With r²SCAN, we obtain for Ba3NF3 (space group P21/m) a phonon free energy at 50 K of 29 meV/atom, a phonon free energy at 100 K of 25 meV/atom, a phonon free energy at 200 K of 3 meV/atom, a phonon free energy at 298 K of -29 meV/atom, a phonon free energy at 600 K of -170 meV/atom and a phonon free energy at 1000 K of -416 meV/atom.
With r2SCAN+rVV10, we obtain for kermesite (Sb2OS2) a phonon free energy at 50 K of 40 meV/atom, a phonon free energy at 100 K of 36 meV/atom, a phonon free energy at 200 K of 18 meV/atom, a phonon free energy at 298 K of -9 meV/atom, a phonon free energy at 600 K of -135 meV/atom and a phonon free energy at 1000 K of -360 meV/atom.
With r²SCAN, we obtain for Sr2ZrSnO6 (space group P21/c) a phonon free energy at 50 K of 57 meV/atom, a phonon free energy at 100 K of 56 meV/atom, a phonon free energy at 200 K of 45 meV/atom, a phonon free energy at 298 K of 25 meV/atom, a phonon free energy at 600 K of -72 meV/atom and a phonon free energy at 1000 K of -256 meV/atom.
Calculations on HgCdTeSe (space group R3m) with r2SCAN+rVV10 yield a phonon free energy at 50 K of 15 meV/atom, a phonon free energy at 100 K of 5 meV/atom, a phonon free energy at 200 K of -29 meV/atom, a phonon free energy at 298 K of -76 meV/atom, a phonon free energy at 600 K of -262 meV/atom and a phonon free energy at 1000 K of -569 meV/atom.
Calculations on ordered SrTe0.2Se0.8 (space group I4/m) with r2SCAN+rVV10 yield a phonon free energy at 50 K of 20 meV/atom, a phonon free energy at 100 K of 15 meV/atom, a phonon free energy at 200 K of -11 meV/atom, a phonon free energy at 298 K of -49 meV/atom, a phonon free energy at 600 K of -208 meV/atom and a phonon free energy at 1000 K of -480 meV/atom.
Calculations on hexagonal BaBr2 with r2SCAN+rVV10 yield a phonon free energy at 50 K of 15 meV/atom, a phonon free energy at 100 K of 6 meV/atom, a phonon free energy at 200 K of -27 meV/atom, a phonon free energy at 298 K of -72 meV/atom, a phonon free energy at 600 K of -254 meV/atom and a phonon free energy at 1000 K of -556 meV/atom.
Calculations on tetragonal ZrOS (space group P4/nmm) with r²SCAN yield a phonon free energy at 50 K of 58 meV/atom, a phonon free energy at 100 K of 57 meV/atom, a phonon free energy at 200 K of 49 meV/atom, a phonon free energy at 298 K of 32 meV/atom, a phonon free energy at 600 K of -56 meV/atom and a phonon free energy at 1000 K of -230 meV/atom.
With r2SCAN+rVV10, we obtain for ZnSiP (space group Cm) a phonon free energy at 50 K of 47 meV/atom, a phonon free energy at 100 K of 44 meV/atom, a phonon free energy at 200 K of 29 meV/atom, a phonon free energy at 600 K of -108 meV/atom and a phonon free energy at 1000 K of -315 meV/atom.